DFT results

Formula, Symmetry, System, Method, Remark, Result
Tl2PbHfS4, C2/c, -, r2SCAN+rVV10, -, magnitude of the Hf quadrupole coupling constant 136 MHz; position of the highest-frequency peak in the hafnium NQR spectrum 29.0 MHz
amorphous Si24Ta19Al6Te51 oxide, -, -, r2SCAN with HSE06's shift, a learned potential made the glass, calculated Tauc gap 3.885 eV; refractive index n at λ = 633 nm 1.944
K2PtTe2, Immm, "(011) face, top layer K, then Te", r2SCAN+rVV10, -, mean tensile surface stress (τ11 + τ22)/2 0.3 N/m
ordered GeTe0.25Se0.75, P3m1, -, r²SCAN, -, net magnetic moment μ 0.00 μB/atom
film of Re(0001) on rutile-type GeO2(110), -, -, r2SCAN+rVV10, this method failed a lab check: a work of adhesion's change between two substrates, work of separation (WoS) 1.51 J m⁻²; W_adh (upper limit 2 × metal surface energy) 1.51 J m⁻²; θc 122 degrees
CuTa15Si6N24, P-62m, -, r²SCAN, -, theoretical density 10.81 g cm⁻³; energy relative to competing phases 68 meV atom⁻¹; cohesion energy 7.02 eV/atom; DOS(EF) 0.18 per eV per atom
BaMgZn2, Pnma, -, r2SCAN with the coupling to phonons, -, Sommerfeld constant γ from r2SCAN 6.84 mJ/(mol K²)
BrI2NaSr, P21/m, -, r2SCAN+rVV10, -, electron DOS effective mass 0.90 m_e; effective density of states at the conduction band edge at room temperature 2.1e+19 cm⁻³; energy difference between the first and second conduction bands 0.01 eV; mh 2.7 m_e; density of states effective mass of holes 4.1 m_e; hole effective density of states (Nv) at room temperature 2e+20 cm⁻³
Ge2SeS, P21/m, holes, r2SCAN+SOC, "The undoped crystal's own electrons and holes change the coefficient by 10 μV/K or more up to 10¹⁸ per cm³ at 900 K, and the second set's often at heavier doping and lower temperature too. Those values hang on the gap, and on giving electrons and holes the same relaxation time. r2SCAN usually makes a gap too narrow. HSE06 gives these bands a gap of 1.52 eV", thermopower at room temperature for a doping level of 1e+18 cm⁻³ 529 uV/K; thermopower at room temperature for a doping level of 1e+19 cm⁻³ 333 uV/K; thermopower at room temperature for a doping level of 1e+20 cm⁻³ 162 uV/K; thermopower at room temperature for a doping level of 1e+21 cm⁻³ 58 uV/K
Ag2HgSnS4, Pmn21, electrons, HSE06+SOC, -, thermopower at 600 K for a doping level of 1e+18 cm⁻³ -336 uV/K; thermopower at 600 K for a doping level of 1e+19 cm⁻³ -157 uV/K; thermopower at 600 K for a doping level of 1e+20 cm⁻³ -51 uV/K
β-copper pyrovanadate, -, -, r²SCAN, -, copper electric field gradient (Vzz) -14.2 ×10²¹ V/m²; Cu quadrupolar asymmetry parameter ηQ 0.44; magnitude of the Cu quadrupole coupling constant 75.7 MHz; position of the highest-frequency peak in the copper NQR spectrum 39.1 MHz; vanadium electric field gradient (Vzz) 3.29 ×10²¹ V/m²; V quadrupolar asymmetry parameter ηQ 0.40
Cd3HgTe6Zn2, P3m1, at 1 gigapascals, HISS+SOC, -, calculated Eg 1.17 eV
La2Ru2Ir3B4, Fmmm, -, r²SCAN, "metallic, and in good metals electrons carry most of the heat", B/G ratio 2.03; longitudinal sound velocity vL 5.44 km s⁻¹; transverse speed of sound 2.96 km s⁻¹; Debye-averaged speed of sound 3.31 km s⁻¹; θ_Debye 404 K; minimum lattice thermal conductivity κ_min 1.1 W/m·K
Ag2B2S3Se, C2, "neutral S vacancy, 4c position, (x, y, z) = (0.26, 0.22, 0.35), sulfur-rich environment", r²SCAN, ends as Ag on S's site beside a vacancy of Ag, energy of formation with atoms fixed at their unrelaxed positions 4.18 eV; net moment change 0.0 μB
Ba3Ga2O9W, P-3m1, -, GGA-PBEsol, -, C33 300.8 GPa; C44 59.71 GPa; Voigt-Reuss-Hill Poisson ratio ν_VRH 0.300; longitudinal acoustic velocity (polycrystalline average) 5.618 km s⁻¹; vt (polycrystal) 3.000 km s⁻¹; ΘD (elastic) 427.2 K
Na2HOBr, P21/m, "(010) surface, 5.6 Å film", MACE-MPA-0+D3(BJ) (machine-learned potential), -, surface formation energy 0.55 J m⁻²
AsSr, P-62m, -, r2SCAN and r2SCAN+rVV10, -, largest ωLO among the polar modes 200 1/cm
defect chalcopyrite zinc gallium selenide, -, "Ga vacancy, 2b site (0, 0, 0.5)", r2SCAN with HSE06 band edges, further charges may be stable, "ZPL (e⁻ capture at q = +1) 1.53 eV; relaxation energy E_rel (electron capture, initial charge +1) 1.35 eV"
Cr3(P2O7)2, P21/c, -, r2SCAN+U, -, dNN(P–O) 1.49 angstrom; dNN(Cr–O) 1.95 angstrom
C3H12BiCl3N6S3, Cc, -, r2SCAN+rVV10, -, Cl 3p orbital occupancy per atom 5.6; occupied Cl 3p band center relative to the valence band maximum -1.85 eV
Tb3Pd7P4, C2/m, "(001) surface, ending in Pd over Tb", r²SCAN, -, workfunction 3.67 eV
Mg3HfIn4, I4/mmm, -, r²SCAN, -, hafnium electric field gradient (Vzz) -2.87 ×10²¹ V/m²; Hf quadrupolar asymmetry parameter ηQ 0.00; magnitude of the Hf quadrupole coupling constant 234 MHz; position of the highest-frequency peak in the hafnium NQR spectrum 50.2 MHz; indium electric field gradient (Vzz) 8.82 ×10²¹ V/m²; In quadrupolar asymmetry parameter ηQ 0.90
CsKUCl6, P-31c, -, HSE, -, size of the largest magnetic moment inside any uranium atomic sphere 1.88 μB
Al3Au4Ca2Sn, P-4m2, -, r²SCAN, -, "ε″ (interband, 3 eV) 8.1; ε″ (interband, 5 eV) 5.7"